Simulation summary

Q: What does r²SCAN give for Y2NiSb (space group Pnma)?
A: The N(EF) including spin-orbit coupling is 0.77 per eV per atom.

Task: estimate the r²SCAN result for TiTa2Nb (space group Fm-3m).
Answer: N(EF) including spin-orbit coupling 1.40 per eV per atom and atomization energy per atom with SOC 6.46 eV/atom

Q: What does r²SCAN give for Au4Ga3 (space group I4/mmm)?
A: The N(EF) including spin-orbit coupling is 0.21 per eV per atom.

Task: estimate the r²SCAN result for ScHfNi2 (space group Fm-3m).
Answer: N(EF) including spin-orbit coupling 0.76 per eV per atom and atomization energy per atom with SOC 5.23 eV/atom

Task: estimate the r²SCAN result for CaPtSn (space group P-62m).
Answer: N(EF) including spin-orbit coupling 0.38 per eV per atom

Task: estimate the r²SCAN result for Ag3Sn (space group I4/mmm).
Answer: N(EF) including spin-orbit coupling 0.30 per eV per atom

Q: What does r²SCAN give for Y2Ir4ZnSn3 (space group P-4m2)?
A: The N(EF) including spin-orbit coupling is 0.56 per eV per atom.

Q: What does r²SCAN give for Li2SrAu2Sb2 (space group R-3m)?
A: The N(EF) including spin-orbit coupling is 0.12 per eV per atom.

Q: What does r2SCAN+rVV10 give for InSb2Te (space group C2/m)?
A: The N(EF) including spin-orbit coupling is 0.37 per eV per atom.

Q: What does r²SCAN give for Y3ZnSn3 (space group C2/m)?
A: The N(EF) including spin-orbit coupling is 0.47 per eV per atom.

Task: estimate the r²SCAN result for Ni5Pt (space group P4/mmm).
Answer: N(EF) including spin-orbit coupling 1.31 per eV per atom and atomization energy per atom with SOC 4.66 eV/atom

Q: What does r²SCAN give for Au3SiBi (space group Pmn2_1)?
A: The N(EF) including spin-orbit coupling is 0.23 per eV per atom.